When Mn3Ru2CoAs3 (Amm2) is calculated with PBEsol, the unit cell volume is 244.4 Å³, the number of atoms in the cell is 18 and the volume per atom is 13.58 Å³.
We ran PET-OMat-S (machine-learned potential) on orthorhombic Ir3Ta (Pmmn, #59) and found that its unit cell volume (Z = 2) is 121.4 Å³.
When trigonal Cu5Zn (P-3m1, #164) is calculated with PET-OMat-S (machine-learned potential), the cell volume V (Z = 1) is 73.12 Å³.
When HfCo3 (Pm-3m) is calculated with r2SCAN, the unit cell volume is 50.84 Å³, the number of formula units Z is 1 and the volume per atom is 12.71 Å³.
We ran r2SCAN on orthorhombic Ge2O5Sr (Pbam, #55) and found that its unit cell volume is 370.9 Å³ and its number of formula units Z is 4.
When cubic Zn (Fm-3m, #225) is calculated with LDA, the unit-cell volume is 51.69 Å³ and the number of atoms in the cell is 4.
We ran r2SCAN on orthorhombic PdRh3Sn2 (Cmmm, #65) and found that its unit cell volume (12 atoms) is 190.2 Å³.
We ran PBEsol on Rb2SnI6 (Fm-3m) and found that its conventional cell volume is 1505 Å³ and its number of atoms in the cell is 36.